Computed values

[r2SCAN+rVV10 with HSE06 band edges] Rb2Se2 (P-62m, No. 189), P(Se) defect, site 2e at 0 0 0.3: zero phonon line (hole capture at charge -1) = 1.55 eV, relaxation energy (hole capture at charge -1) = 0.52 eV, mean phonon energy (hole capture at charge -1) = 23 meV, lower bound on the Huang Rhys factor (hole capture at charge -1) = 22.5, classical barrier to nonradiative capture (hole capture at charge -1) = 0.51 eV, emission peak if radiative (hole capture at charge -1) = 1.03 eV
[a fit to the RPA's screening (on r2SCAN's bands)] Ga(NO2)(NO3)4 (I-4, No. 82): inverse range of the screening = 1.40 Å⁻¹
[r2SCAN meta-GGA] Ca2NbPt4Ge3 (P-4m2, No. 115): reflectance (450 nm) = 52 %, reflectance (550 nm) = 47 %, reflectance (633 nm) = 47 %, reflectance (650 nm) = 47 %
[r2SCAN meta-GGA] NaSrP (P4/nmm, No. 129): bulk modulus = 40 GPa
[r2SCAN meta-GGA] TaV3C (Pnma, No. 62): mean interband ε2 from 800 to 2500 nm = 43
[r2SCAN+rVV10] C14H17NO (P-1, No. 2): electron density of states mass = 6.8 m_e, effective density of conduction states at 300 K = 4.4e+20 per cm³, distance to the next conduction band = 0.12 eV, hole mass = 7.9 m_e, hole density of states mass = 6.3 m_e, effective density of valence states at 300 K = 4e+20 per cm³
[HSE06 hybrid DFT] tetragonal Si3Ge(112) [diamond structure (110)]/tetragonal Ga2AsP(100) [zincblende (110)] heterojunction, coincidence cell 2 (remark: not checked against measurements): valence offset (film less substrate) = 0.28 eV, conduction offset (film less substrate) = -0.64 eV
[HSE06 hybrid DFT] ScInW2O8 (P-3m1, No. 164): lattice constant a = 5.843 Å, lattice constant c = 7.572 Å